compound; space group; method; resistivity times mean free path along worst axis [×10⁻¹⁶ Ω m²]
SrLaY2Ru; P4/mmm; r²SCAN; 36.2